{"compound": "rhombohedral Cs2InSbI6", "space_group": "R-3", "method": "r2SCAN+rVV10", "energy above hull [meV/atom]": 65, "cohesive energy [eV/atom]": 2.56, "states at Fermi level [per eV per atom]": 0.004, "unenhanced Sommerfeld coefficient [mJ/(mol K²)]": 0.09, "density [g/cm³]": 4.57, "formation energy with spin-orbit coupling [eV/atom]": -0.979}
{"compound": "Ti4Ru", "space_group": "R-3m", "method": "PBEsol+DMFT", "electronic heat capacity coefficient γ [mJ/(mol K²)]": 13.830}
{"compound": "orthorhombic Ti2Bi3Sb", "space_group": "Fmm2", "method": "r2SCAN", "energy above hull [meV/atom]": 59, "cohesive energy [eV/atom]": 3.34, "states at Fermi level [per eV per atom]": 0.29, "unenhanced Sommerfeld coefficient [mJ/(mol K²)]": 4.08, "density [g/cm³]": 9.85, "formation energy with spin-orbit coupling [eV/atom]": -0.179}
{"compound": "MAX-phase Ti2AlN", "method": "r2SCAN", "energy above hull [meV/atom]": 0.0, "cohesive energy [eV/atom]": 5.73, "states at Fermi level [per eV per atom]": 0.46, "unenhanced Sommerfeld coefficient [mJ/(mol K²)]": 4.32, "density [g/cm³]": 4.35, "lab value": "Sommerfeld coefficient 5.92 mJ/(mol K²) (MAX phase, low-temperature heat capacity), density 4.3 g/cm³"}